Compound	Space group	Functional	Remark	Result
Pd4GaAl4	R-3m	PBEsol	-	net magnetic moment 0.00 μB per formula unit
Cr1 O8 Rb1 S2	P-3	TASK	-	magnetic moment 3.0 μB/formula unit
Cu1 Ga2 Ir4 Mn1	P4/mmm	r²SCAN	-	magnetic moment per formula unit 0.00 μB
Ni2 Si1 Sr1	P63/mmc	r²SCAN	-	net magnetisation per formula unit 0.00 μB
Cr4 N5 Zr1	I4/m	r²SCAN	-	net magnetic moment 0.00 μB/formula unit
Cr1 Li1 S2	P-3m1	HSE06	not the ground state	total spin moment per formula unit 3.0 μB
Sr11Ge4N6	P4/nbm	r²SCAN	-	net magnetic moment 0.00 μB/formula unit
Mn1 O6 Rh1 Sb1	P42nm	r2SCAN+U	the magnetic order is undecided	net moment per formula unit 3.00 μB